| compound | space group | system | method | remark | result |
|---|---|---|---|---|---|
| Mg6CdZnO8 | P4/mmm | at 300 K | r2SCAN | - | median phonon mean free path for heat conduction 48 nm; median phonon group velocity (heat-carrying modes) 4.4 km s⁻¹; τ<sub>median</sub> of heat-conducting phonons 8.7 ps |
| Sn(100)/Sr<sub>2</sub>TiO<sub>4</sub>(001) interface | - | - | r²SCAN+rVV10 with HSE06 band edges | - | Schottky barrier Φ<sub>n</sub> 0.50 eV |
| Ag<sub>5</sub>CuSe<sub>4</sub> | Immm | - | r2SCAN | - | bandwidth of hyperbolic dispersion 0.48 eV; mean imaginary dielectric constant ε₂ due to interband transitions at wavelengths of 800 to 2500 nm 7.3 |
| La<sub>2</sub>Be<sub>2</sub>O<sub>5</sub> | C2/c | - | r²SCANh | - | atomic volume 11.4 Å^3/atom |
| a-Ta<sub>0.6</sub>Hf<sub>0.4</sub>O<sub>2.3</sub> in contact with GaAs | - | - | dielectric-dependent PBE0 | a learned potential made the glass; this method failed its lab check | calculated forbidden gap width of the dielectric 5.632 eV |
| La8NiCu2 | C2/m | - | r2SCAN | - | intensity reflection coefficient at 450 nm 61 %; intensity reflection coefficient at 550 nm 67 %; intensity reflection coefficient at 633 nm 66 %; intensity reflection coefficient at 650 nm 66 % |
| La<sub>2</sub>Ag<sub>3</sub>Ga | Imm2 | - | r2SCAN | - | intensity reflection coefficient at 450 nm 47 %; intensity reflection coefficient at 550 nm 56 %; intensity reflection coefficient at 633 nm 57 %; intensity reflection coefficient at 650 nm 58 % |
| YAuAl<sub>4</sub> | Cmcm | - | r2SCAN | - | intensity reflection coefficient at 450 nm 62 %; intensity reflection coefficient at 550 nm 61 %; intensity reflection coefficient at 633 nm 62 %; intensity reflection coefficient at 650 nm 61 % |
| SnHgSe<sub>2</sub> | - | freestanding sheet | HSE06@PBE | doubtful | E<sub>vac</sub> − E<sub>CBM</sub> 4.38 eV |
| GaBP2 | R3m | +2% biaxial strain in the (0001) plane | r2SCAN | - | frequency of the lowest Γ-point optical mode (negative values denote imaginary frequencies) 136.6 cm-1; directionally averaged lattice thermal conductivity κ<sub>L</sub> at 300 K 34.27 W/(m·K); lattice contribution to the thermal conductivity normal to the c axis at 300 K 33.33 W/(m·K); lattice thermal conductivity κ<sub>L</sub> along c at 300 K 36.16 W/(m·K); Tr(κ<sub>L</sub>)/3 at 300 K with zero isotopic mass variance 36.46 W/(m·K) |
| Pt2GaSb | P-6m2 | - | HSE06 | - | calculated E<sub>g</sub> 0.00 eV |
| Ba<sub>3</sub>Sn<sub>2</sub>P<sub>4</sub> | P2<sub>1</sub>/c | O<sub>P</sub>, Wyckoff site 4e at 0.07, 0.68, 0.2, growth conditions giving the lowest defect formation energy | r²SCAN+rVV10 with HSE06 band edges | further charges may be stable | defect formation energy at mid-gap 1.70 eV |